First-principles data

MgAlBO<sub>4</sub> [Pnma]; r²SCAN; volume of the conventional unit cell (28 atoms): 242.2 Å³
Hf<sub>2</sub>ZrS<sub>5</sub>Te [P1]; r2SCAN+D3(BJ); volume of the conventional unit cell: 219.0 Å³; number of atoms in the cell: 9
LGSe (LiGaSe<sub>2</sub>) [P-4m2]; rSCAN; volume of the conventional unit cell: 92.26 Å³; number of atoms in the cell: 4
AgLi<sub>7</sub>O<sub>4</sub> [R-3m]; MACE-MPA-0 (machine-learned potential); volume of the conventional unit cell (hexagonal axes, 36 atoms): 485.8 Å³
Y<sub>2</sub>Cu<sub>5</sub>Bi [P2<sub>1</sub>/m]; r²SCAN; volume of the conventional unit cell (Z = 4): 595.8 Å³
Pb<sub>6</sub>Se<sub>5</sub> [C2/m]; HSE06; volume of the conventional unit cell (Z = 2): 671.9 Å³; volume per atom: 30.54 Å³
Hf<sub>2</sub>CrCo<sub>3</sub> [R-3m]; r²SCAN; volume of the conventional unit cell (hexagonal axes, 18 atoms): 255.1 Å³; volume per atom: 14.17 Å³
C<sub>22</sub>H<sub>24</sub>N<sub>2</sub>O<sub>18</sub> [P-1]; r2SCAN+rVV10; volume of the conventional unit cell (66 atoms): 576.2 Å³; volume per atom: 8.730 Å³
SnZnSe<sub>2</sub> [P4mm]; rev-vdW-DF2; volume of the conventional unit cell: 101.2 Å³; number of atoms in the cell: 4
GaSbNAs [Pmn21]; r2SCAN+rVV10; volume of the conventional unit cell: 155.8 Å³; number of formula units Z: 2; volume per atom: 19.48 Å³
PdPtHgPb [Cmcm]; r²SCAN; volume of the conventional unit cell: 313.3 Å³; number of atoms in the cell: 16
Cd<sub>2</sub>TeS [R3m]; r2SCAN+rVV10; volume of the conventional unit cell (hexagonal axes): 354.8 Å³; number of formula units Z: 3; volume per atom: 29.57 Å³
PtNiSn<sub>2</sub> [P4mm]; vdW-DF2; volume of the conventional unit cell: 87.14 Å³; number of formula units Z: 1; volume per atom: 21.79 Å³
rock-salt hafnium mononitride [Fm-3m]; PBE; volume of the conventional unit cell: 93.80 Å³; number of atoms in the cell: 8
CdZn<sub>2</sub>Se<sub>2</sub>Br<sub>2</sub> [P-4m2]; r²SCAN; volume of the conventional unit cell: 194.6 Å³; number of atoms in the cell: 7
Ag<sub>2</sub>CuPS<sub>4</sub> [I-42m]; vdW-DF-cx; volume of the conventional unit cell: 320.0 Å³; number of atoms in the cell: 16
BiGeF5 [P21]; PBE; volume of the conventional unit cell (14 atoms): 272.9 Å³; volume per atom: 19.49 Å³
Mn3Co3Pt2Ni2 [P4mm]; MACE-MPA-0 (machine-learned potential); volume of the conventional unit cell: 125.4 Å³; number of atoms in the cell: 10
Sr<sub>5</sub>La<sub>7</sub>Cu<sub>12</sub>O<sub>36</sub> [C2]; r²SCAN; volume of the conventional unit cell (120 atoms): 1354 Å³
α-PbO2-type stannic oxide [Pbcn]; PBE; volume of the conventional unit cell (12 atoms): 150.9 Å³
Al<sub>2</sub>SnO<sub>5</sub> [Cmcm]; r2SCAN+rVV10; volume of the conventional unit cell (Z = 4): 347.8 Å³; volume per atom: 10.87 Å³
SrIrAl [Pbcm]; r²SCAN; volume of the conventional unit cell (Z = 4): 266.4 Å³
cubic calcium manganate; PET-OMat-S (machine-learned potential); volume of the conventional unit cell (Z = 1): 54.77 Å³; volume per atom: 10.95 Å³
Y<sub>2</sub>Co<sub>2</sub>Se<sub>5</sub> [P-4m2]; r2SCAN+rVV10; volume of the conventional unit cell (72 atoms): 1672 Å³